Calculated properties

At the PBE level, orthorhombic Li$_2$VCl$_4$ (space group Cmmm) shows a total magnetic moment of 0.00 μB per formula unit.
According to PBE, Al2(CN2)3 (space group C2/m) has a magnetic moment of 0.00 μB per formula unit.
According to r²SCAN, tetragonal Pd$_3$Ag$_5$Cd$_8$ (space group P4/mmm) has a net moment of 0.00 μB/formula unit.
According to r²SCAN, tetragonal ScTaPt$_6$ (space group P4/mmm) has a total magnetic moment per formula unit of 0.00 μB.